First-principles data

At the MACE-MPA-0 (machine-learned potential) level, Al₂In₂P₃Sb (R3m, #160) (biaxially strained by -2% in the (112̄0) plane) shows a volume of 24.8 Å³/atom.
According to HSE06+SOC, conduction electrons in TaO₂F (Imma, #74) has a highest power factor over relaxation time (300 K) of 19 ×10¹⁰ W/(m K² s), a highest power factor over relaxation time (600 K) of 55 ×10¹⁰ W/(m K² s) and a highest power factor over relaxation time (900 K) of 93 ×10¹⁰ W/(m K² s).
According to r2SCAN, PdLaCaGe₂ (C2/m, #12) has a unscreened plasma energy of free electrons of 2.36 eV, a least unscreened plasma energy over polarisations of 1.68 eV, a lowest plasmon of 13.64 eV, a sunlight absorbed by an opaque piece of 52 %, a daylight through a 10 nm film of 28 % and a width of hyperbolic range of 0.00 eV.
According to PBEsol, CuTlSe (P6₃/mmc, #194) (fixed KCuSe cell) has a reflectance at 589 nm of 46.56 %, a refractive index at 589 nm of 4.634, an extinction coefficient at 589 nm of 1.716, a refractive index at 193 nm of 1.291 and an extinction coefficient at 193 nm of 1.938.
At the HSE06 level, Ga₆ZnAg (P4/mmm, #123) shows a volume of 17.9 Å³/atom.
At the HSE06 level, Lu₂SrS₂H₄ (I4/mmm, #139) shows a lowest optical phonon at the zone centre (negative if imaginary) of 70.48 cm⁻¹.
At the r2SCAN level, Ge₃Ir₂Te₃ (R3̄, #148) shows a r2SCAN gap without the coupling of 0.86 eV.
At the r2SCAN level, Sc₈As₄Se₃ (C2/m, #12) shows an energy of formation of -1.58 eV/atom.
At the HSE06 level, a complex of Mg on the Si site and Al on the Si site in beta-Si₃N₄ (remark: the host may rearrange around Al_Si–Mg_Si(+1)) shows a binding energy (positive if they attract) (Al_Si(0) + Mg_Si(0) + h⁺ → Al_Si–Mg_Si(+1)) of 0.49 eV.
According to r2SCAN, PdHf₂H₂ (I4/mmm, #139) has a wavelength (dip in reflectance) of 440 nm and a reflectance (dip in reflectance) of 30 %.
According to r2SCAN, the (110) surface of AgAuMg₂ (Fm3̄m, #225) (film thickness 9.2 Å) has a density of states within about 0.2 eV of the Fermi level of 0.348 states/eV per atom.
According to r2SCAN, Ni₃Si₄ (C2/m, #12) (biaxially strained by +2.4% in the (010) plane) has a longest distance from Ni to its first shell of neighbours of 2.549 Å and a strain normal to the (010) plane of -2.187 %.
According to r2SCAN, Zn₂P₄O₁₂·8H₂O (P1̄, #2) has an electrons per atom (filled shells, Zn 3d) of 10, a band centre from the valence band top (filled shells, Zn 3d) of -2.97 eV, an electrons per atom (filled shells, H 1s) of 0.4, a band centre from the valence band top (filled shells, H 1s) of -6.48 eV, an electrons per atom (filled shells, P 3p) of 1.1 and a band centre from the valence band top (filled shells, P 3p) of -5.72 eV.
According to HSE06, Bi₄Ag₃La₃ (I4̄3d, #220) has a calculated band gap of 0.76 eV.
At the r2SCAN level, RbGeSbO5 (Pna21) shows a nearest neighbours (Ge–O) of 1.74 Å, a nearest neighbours (Sb–O) of 1.96 Å and a nearest neighbours (Rb–O) of 2.76 Å.
According to HSE06, a complex of a vacant In site and Mo on the In site in bixbyite In₂O₃ (remark: the host may rearrange around Mo_In–v_In(+3)) has a metastable transition level above valence band (+3/+2) of 1.41 eV and a metastable transition level below conduction band (+3/+2) of 1.19 eV.